scandium cobalt carbide (ScCoC2) [Amm2] / r²SCAN / cell volume V (Z = 2) 83.88 Å³
Ca-Pd compound Ca3Pd [Cmcm] / PBEsol / cell volume V 482.7 Å³ / number of atoms in the cell 16 / volume per atom 30.17 Å³
NpS [Fm-3m] / HSE06 / unit-cell volume (8 atoms) 170.6 Å³
Ta-Ni-Ga compound TaNiGa2 [P4/mmm] / PBEsol / cell volume V (Z = 1) 56.62 Å³
Al6AsP2Sb3 [P31m] / r²SCAN / unit cell volume 301.9 Å³ / number of formula units Z 1
indium sulfide (InS) [Pnnm] / PBEsol (remark: doubtful: it relaxed to a cell whose proportions differ from the given one's by over 8%) / unit-cell volume 184.5 Å³ / number of atoms in the cell 8 / volume per atom 23.06 Å³
cubic perovskite SrNbO3 [Pm-3m] / r²SCAN / unit cell volume 65.83 Å³ / number of formula units Z 1
tantalum vanadium carbide (TaV2C3) [P-6m2] / SevenNet-l3i5 (machine-learned potential) / volume of the unit cell 118.2 Å³ / number of atoms in the cell 12 / volume per atom 9.851 Å³